At the r2SCAN level, Y2AgGe3 (space group Fmmm, #69) shows a per-atom electron population of the occupied Y(4d) states of 2.2, an occupied Y 4d band center relative to the Fermi level of -2.56 eV, a per-atom electron population of the occupied Ag(4d) states of 9.7, an occupied Ag 4d band center relative to the Fermi level of -6.20 eV, a per-atom electron population of the occupied Ge(4s) states of 1.3 and an occupied Ge 4s band center relative to the Fermi level of -9.69 eV. According to r2SCAN, Ca2Pt7Ga12 (space group P-6, #174) has a volume of 17 A^3/atom. According to HISS, the In2MnZr2S6 (010) surface (space group C2/m, #12) (film 10.9 angstroms in thickness) (remark: not the ground state) has a largest local spin magnetic moment μ_spin of 4.499 μB. At the r2SCAN level, MgZrPt6 (space group P4/mmm, #123) shows an ε2^inter(0.5 eV) of 24, an ε2^inter(0.75 eV) of 31, an ε2^inter(1 eV) of 33, an ε2^inter(1.25 eV) of 29, an ε2^inter(1.5 eV) of 28 and an ε2^inter(2 eV) of 28. At the r²SCAN+rVV10 level, NaLiPuCl6 (space group P-31c, #163) shows an electron density-of-states effective mass of 17 m_e, a Nc at 300 K of 1.8e+21 per cm³, an energy distance to the next-lowest conduction band with the same spin orientation of 0.00 eV, an energy of the opposite-spin conduction band minimum above the CBM of 1.03 eV, an effective mass of holes of 4.8 m_e and a hole density-of-states effective mass of 2.7 m_e. According to r²SCAN+rVV10, a CsCl-type YbIn(100)/monoclinic TaTe2(20-1) junction has a work of interfacial separation of 1.57 J/m^2, a minimum atom–atom distance between film and substrate of 2.96 angstrom and a contact potential difference Φ(YbIn) − Φ(TaTe2) of -2.02 eV. According to r2SCAN, LaMn10Si2 (space group C2, #5) has a G of 57.6 GPa, a Young's modulus of 134 GPa, a negative ratio of transverse to axial strain of 0.16, a ρ_calc of 6.28 g/cm^3, a bulk modulus B of 65.6 GPa and a universal anisotropy of 0.23. At the r2SCAN level, a-Al-Si-Ta-Y-O (cation ratio Al:Si:Ta:Y = 32:32:22:14) (remark: a learned potential made the glass) shows a computed gap with tail states of 4.055 eV. According to r²SCAN+U and HSE06, Zn2Fe3CrO8 (space group R-3m, #166) has a wavenumber of the highest-lying longitudinal polar phonon of 661 cm⁻¹. At the HSE06 level, Pb4CaTe5 (space group I4/mmm, #139) shows an E_f of -0.7 eV per atom. At the r2SCAN level, BaSiTeO6 (space group P312, #149) shows a computed lowest direct bandgap including spin-orbit interaction of 4.41 eV. At the r2SCAN level, Sr2ZnWO6 (space group P21/c) (at 600 K) shows a κ_lat of 1.7 W/m-K, a lattice thermal conductivity κ_pure of isotopically pure material of 1.7 W/m-K, a lattice contribution to the thermal conductivity with 100 nm grains of 1.6 W/m-K, a lattice component of thermal diffusivity of 0.54 mm²/s, a ρc_v of 3.11 MJ/(m³ K) and a heat-capacity-weighted relative anharmonic linewidth (% of phonon frequency) of 7.9. According to GLLB-SC, AgZn2InSe4 (space group I-42m, #121) ((001) biaxial strain, ε∥ = -4.5%, ε⊥ = 0) has a computed lowest direct band-gap energy E_dir of 1.458 eV. According to r²SCAN+rVV10, PdHfTe2 (space group P21/c, #14) has an E_f of -0.8 eV per atom. At the r²SCAN+rVV10 level, InSeS (space group P21/c) shows a distance between nearest selenium atoms of 2.38 angstrom and a distance between the nearest indium and sulfur atoms of 2.49 angstrom. According to r²SCAN with HSE06 band edges, the interface between Al3Pt and amorphous SiO2 (remark: a learned potential made the glass; doubtful) has a barrier height ΦBp of 5.13 eV. According to r²SCAN+D3(BJ), Zr4P2Se3S (space group Pm, #6) (under uniaxial strain of -2.25% in the [100] direction) has a strain energy per atom of 5.117 meV atom⁻¹ and a tension-positive uniaxial stress of -3.327 GPa. According to r2SCAN, Pr2Ti2O5S2 (space group I4/mmm, #139) has an IR intensity of the most intense mode of 5881 km/mol, a total infrared intensity of 20420 km/mol and a wavenumber of the highest-lying longitudinal polar phonon of 1027 cm⁻¹. At the r2SCAN level, LaIr3Ga4 (space group P4/mmm) shows a distance between the nearest iridium and gallium atoms of 2.54 angstrom and a distance between the nearest lanthanum and iridium atoms of 3.23 angstrom. According to r²SCAN+rVV10, Hf2MoTi2S5Se5 (space group Cm, #8) (remark: doubtful: the cell and its end members may not have kept one structure) has a ΔE_mix vs. Cm Hf3Ti2S5Se5 and Cm Mo3Ti2S5Se5 of 27.29 meV atom⁻¹. At the r2SCAN level, ordered Ta0.25Nb0.75B (space group Cm, #8) shows a density of states within about 0.2 eV of the Fermi energy of 0.238 states/eV per atom. At the PBEsol level, In3GaAl2N6 (space group P3m1) (-2.4% biaxial strain in the (0001) plane) shows a volume of 13 A^3/atom. According to r2SCAN, Y2CoGa (space group Amm2) has a net magnetization of 0.2 μ_B/atom. At the r2SCAN level, GaAl6Sb7 (space group R3, #146) shows an E_f of -0.3 eV per atom. At the r2SCAN level, Ca2PtZn5 (space group Cmcm, #63) shows an unscreened Drude plasma frequency ħω_p of 4.28 eV, a lowest of the three principal unscreened plasma energies of 3.85 eV, a first (lowest) plasmon energy of 10.72 eV, a −ε1/ε2 at 633 nm of 0.88, a solar absorptance αs (opaque) of 27 % and a T_lum (film thickness 10 nm) of 28 %. In experiments on Ca4GdO(BO3)3 (Cm), the density is 3.736 g/cm³ (single crystal, calculated from X-ray cell). According to r2SCAN, GdCOB (space group Cm, #8) has a convex hull distance ΔE_hull of 0.0 meV atom⁻¹, a cohesive energy of 6.51 eV per atom and a ρ_calc of 3.76 g/cm^3. At the r2SCAN level, Cs2TiGe3O9 (space group P63/m) shows a per-atom electron population of the occupied Cs(5p) states of 5.9, a normalized first moment of the occupied Cs 5p projected density of states about the VBM of -6.04 eV, a per-atom electron population of the occupied Ti(3d) states of 1.9, a normalized first moment of the occupied Ti 3d projected density of states about the VBM of -2.87 eV, a per-atom electron population of the occupied Ge(4s) states of 0.5 and a normalized first moment of the occupied Ge 4s projected density of states about the VBM of -7.18 eV. At the r2SCAN level, AuCu3-type GdSn3 shows a volume-normalised absorption cross-section of a small spherical particle in water over 400–700 nm of 12 μm²/μm³ and a volume-normalised absorption cross-section of a small spherical particle in water over 700–1350 nm of 2.7 μm²/μm³. At the r2SCAN level, the NbSi2/AlGaN2(000-1) metal-semiconductor junction shows a specific interfacial energy of 1.73 J/m^2. Experiment gives LaLuO3 (Pnma) a linear thermal expansion coefficient of 4.1 10⁻⁶/K (perovskite, 298 to 1273 K, average over range). According to r2SCAN, lanthanum lutetium oxide (space group Pnma, #62) has an αa (300 K) of 4.5 ×10⁻⁶ K⁻¹, a thermal expansion coefficient along the b axis at 300 K of 6.2 ×10⁻⁶ K⁻¹ and a c-axis CTE at 300 K of 11.6 ×10⁻⁶ K⁻¹. According to r²SCAN+rVV10, cesium arsenide (space group P63cm, #185) has an electron effective mass in the ab plane of 0.25 m_e and an electron effective mass along [001] of 0.30 m_e. As measured, TiS2 (P-3m1) has a static permittivity of 80.1 (in the basal plane, lattice plus electronic part, without free carriers, infrared reflectivity). At the r²SCAN and r²SCAN+rVV10 level, 1T-titanium disulfide shows a low-frequency dielectric constant of 107.